{"compound": "KRh(SeO4)2", "space_group": "R-3", "method": "DFT (r2SCAN)", "average net Bader charge per K atom [e]": 0.91, "average net Bader charge per Rh atom [e]": 1.55, "average net Bader charge per Se atom [e]": 2.90, "average net Bader charge per O atom [e]": -1.03}
{"compound": "Pb2BaCs2Se4", "space_group": "C2/m, no. 12", "method": "r²SCAN+rVV10", "shortest Pb–Se distance [Å]": 2.72, "shortest Ba–Se distance [Å]": 3.24, "shortest Cs–Se distance [Å]": 3.63}
{"compound": "LaTa7O19", "space_group": "P-6c2", "method": "DFT (r2SCAN)", "self-trapped electron level depth [eV]": 0.70, "self-trapping energy E_ST for electrons [eV]": 0.21}
{"compound": "crystalline TaZrN2 electrode on amorphous HfSiO4, interfacial oxygen 4.5 nm⁻²", "method": "DFT (r2SCAN)", "remark": "a learned potential made the glass", "work function Φ of the detached electrode [eV]": 5.001}
{"compound": "Al2Zn3", "space_group": "R-3m, no. 166", "method": "DFT (r2SCAN)", "unscreened plasma frequency [eV]": 9.49, "root-mean-square Fermi velocity [×10⁵ m/s]": 14.0, "ρ_0λ product [×10⁻¹⁶ Ω m²]": 7.98, "ω_p,min [eV]": 8.93, "largest principal value of ω_p [eV]": 9.76, "best-axis ρλ [×10⁻¹⁶ Ω m²]": 7.48}
{"compound": "Ba2Ag4Zn3Ga", "space_group": "P-4m2", "method": "DFT (r2SCAN)", "absorptive part of the interband relative permittivity at 3 eV": 4.2, "absorptive part of the interband relative permittivity at 5 eV": 3.9}
{"compound": "CrAlGd3S7", "space_group": "P1, no. 1", "system": "at 300 K", "method": "DFT (r2SCAN)", "κ_L,a [W m⁻¹ K⁻¹]": 1.5, "κ_lat (b axis) [W m⁻¹ K⁻¹]": 1.1, "κ_L along c [W m⁻¹ K⁻¹]": 1.1}
{"compound": "LiAg2InCl6", "space_group": "R3", "method": "DFT (r2SCAN)", "average net Bader charge per Li atom [e]": 0.92, "average net Bader charge per Ag atom [e]": 0.63, "average net Bader charge per In atom [e]": 1.75, "average net Bader charge per Cl atom [e]": -0.66}